Computed values

Within r2SCAN+rVV10, quasi-harmonic to first order, at constant pressure, with the electrons' part, if any, tungstenite (WS2) (P6_3/mmc, no. 194) is found to have a heat capacity at constant pressure at 300 K (r2SCAN) of 63.3 J/(mol K). Experimentally, it has a heat capacity of 15.188 cal/(mol K) (298 K). AlCu2Sc (Fm-3m, no. 225) was studied in r2SCAN, quasi-harmonic to first order, at constant pressure, with the electrons' part, if any, where its heat capacity at constant pressure at 300 K (r2SCAN) equals 96.0 J/(mol K).